DFT results

crystal & symmetry & method & result \\
\hline
InGa$_{2}$NAs$_{2}$ & Imm2 & MACE-MPA-0 (machine-learned potential) & unit-cell volume (Z = 2) 247.4 Å³ \\
Lu$_{6}$IrO$_{12}$ & R-3 & MACE-MPA-0+D3(BJ) (machine-learned potential) & volume of the conventional unit cell (hexagonal axes) 718.9 Å³; number of atoms in the cell 57; volume per atom 12.61 Å³ \\
LiPt$_{4}$Ni$_{2}$Pd$_{2}$ & Imm2 & DFT-PBEsol & conventional cell volume 243.4 Å³; number of atoms in the cell 18 \\
TaNb$_{5}$W & Cm & DFT-PBEsol & cell volume V 240.4 Å³; number of atoms in the cell 14; volume per atom 17.17 Å³ \\
CaMgAsCl & Pmm2 & PET-OMat-S (machine-learned potential) & volume of the conventional unit cell 99.58 Å³; number of atoms in the cell 4; volume per atom 24.90 Å³ \\
MgCdIn$_{4}$O$_{8}$ & F-43m & DFT-PBEsol & unit cell volume 750.8 Å³; number of formula units Z 4 \\
Hf$_{5}$Mo & Cmmm & r²SCAN+SOC & cell volume V 252.5 Å³; number of atoms in the cell 12 \\
Cr4AgZnS8 & F-43m & DFT (r2SCAN) & unit cell volume 1022 Å³; number of formula units Z 4 \\
CuIn$_{2}$Si$_{2}$N$_{5}$ & Aea2 & DFT (r2SCAN) & cell volume V 490.8 Å³; number of atoms in the cell 40 \\
AlSb$_{2}$Te$_{2}$Br$_{4}$ & P-1 & r²SCAN+rVV10 & unit cell volume 2408 Å³; number of atoms in the cell 72; volume per atom 33.45 Å³ \\
Th$_{2}$CoC & Cmcm & DFT (r2SCAN) & cell volume V 316.2 Å³; number of atoms in the cell 16 \\
Li2MoO4 & Fddd & DFT-PBE & unit cell volume 892.1 Å³; number of atoms in the cell 56 \\
Mg$_{5}$S$_{4}$Te & I-4 & DFT-PBEsol & unit-cell volume 486.7 Å³; number of formula units Z 2 \\
Ca2CuPdN2 & Pmmm & DFT (r2SCAN) & unit cell volume (Z = 1) 95.22 Å³; volume per atom 15.87 Å³ \\
Be$_{3}$Mn & Pm-3m & PET-OMat-S (machine-learned potential) & cell volume (4 atoms) 34.44 Å³; volume per atom 8.609 Å³ \\
ZnInSbSe & R3m & SevenNet-l3i5 (machine-learned potential) & unit cell volume (hexagonal axes) 369.3 Å³; number of formula units Z 3; volume per atom 30.78 Å³ \\
RhCu$_{2}$In & I-4m2 & DFT-PBEsol & unit cell volume 112.0 Å³; number of formula units Z 2; volume per atom 14.01 Å³ \\
WSe3 & P6/mmm & GFN1-xTB (tight binding) & unit cell volume (Z = 3) 382.4 Å³ \\
NbV$_{3}$O$_{8}$ & Cmmm & PET-OMat-S (machine-learned potential) & unit cell volume (24 atoms) 262.6 Å³ \\
LiLaCdSb$_{2}$ & Pmmm & DFT (r2SCAN) & unit cell volume (5 atoms) 131.6 Å³ \\
MgH$_{10}$As$_{4}$O$_{16}$ & P-1 & r²SCAN+rVV10 & unit-cell volume 316.2 Å³; number of atoms in the cell 31 \\
Na$_{3}$Sc(BO$_{3}$)$_{2}$ & P2$_{1}$/c & DFT (r2SCAN) & cell volume 276.0 Å³; number of formula units Z 2 \\
CaNb$_{6}$Ga & Cmcm & DFT (r2SCAN) & unit-cell volume 3226 Å³; number of formula units Z 20 \\
Na2HgSiS2Se2 & Fmm2 & hybrid DFT (HSE06) & volume of the conventional unit cell (32 atoms) 843.8 Å³ \\
NbWMo & Fmm2 & MACE-MPA-0 (machine-learned potential) & volume of the unit cell 199.3 Å³; number of atoms in the cell 12 \\
WNi$_{3}$ & Pm-3n & PET-OMAD-S (machine-learned potential) & unit cell volume 93.75 Å³; number of formula units Z 2; volume per atom 11.72 Å³ \\
MgAg2SiS4 & I-42m & DFT-PBEsol & cell volume (Z = 2) 337.4 Å³ \\
TiRh2Al5 & P2/m & rMS-RPBEl & cell volume V (Z = 1) 118.8 Å³ \\
CsInSe$_{2}$ & I-4m2 & WC & unit cell volume (Z = 2) 257.9 Å³ \\
Mo$_{3}$S$_{2}$Se$_{4}$ & Cm & rVV10 & unit cell volume (Z = 2) 365.8 Å³ \\
Te$_{4}$O$_{9}$ & R-3 & r²SCAN+rVV10 & volume of the conventional unit cell (hexagonal axes, Z = 6) 1089 Å³ \\
Co2VGa & Fm-3m & DFT (LDA) & volume of the conventional unit cell 177.9 Å³; number of atoms in the cell 16; volume per atom 11.12 Å³ \\